Computed values

amorphous Ga0.05Si0.11Te0.84 | HSE06 (remark: a learned potential made the glass) | calculated band gap excluding tail states: 1.215 eV
amorphous Ge0.37Si0.1S0.53 | HSE06 (remark: a learned potential made the glass) | calculated band gap excluding tail states: 2.489 eV
amorphous Si0.19Sb0.2Se0.396S0.214 | r2SCAN+D3 (remark: a learned potential made the glass) | calculated band gap excluding tail states: 2.015 eV
amorphous As0.43Sb0.09Se0.48 | HSE06 (remark: a learned potential made the glass) | calculated band gap excluding tail states: 2.010 eV